First-principles data

KBaSb [P-62m]
functional: HSE06 hybrid DFT
unit-cell volume: 368.6 Å³
number of atoms in the cell: 9

Fe3Ni3In2N2 [R-3m]
functional: r2SCAN meta-GGA
unit-cell volume (hexagonal axes): 351.0 Å³
number of atoms in the cell: 30
volume per atom: 11.70 Å³

CSe<sub>2</sub> [P6<sub>3</sub>/mmc, hexagonal]
functional: DFT-LDA
unit-cell volume: 90.34 Å³
number of atoms in the cell: 6

K<sub>2</sub>TlNbO<sub>4</sub> [I-42m, tetragonal]
functional: MS-PBEl
unit-cell volume: 341.9 Å³
number of atoms in the cell: 16

rhombohedral KNbO<sub>3</sub>
functional: vdW-DF
unit-cell volume (hexagonal axes): 207.2 Å³
number of atoms in the cell: 15
volume per atom: 13.82 Å³

CrIr8 [I4/mmm]
functional: SevenNet-0 (machine-learned potential)
unit-cell volume (18 atoms): 256.9 Å³

Ce<sub>2</sub>N<sub>2</sub>S [P-3m1, trigonal]
functional: PET-OMat-S (machine-learned potential)
unit-cell volume: 89.44 Å³
number of formula units Z: 1

NbTaSi<sub>4</sub> [F222, orthorhombic]
functional: DFT (PBE)
unit-cell volume: 355.1 Å³
number of formula units Z: 4